r²SCAN gives OsFr5O6 (No. 12) an avg. Bader charge (Fr) of 0.84 e, an avg. Bader charge (Os) of 2.70 e and an avg. Bader charge (O) of -1.15 e.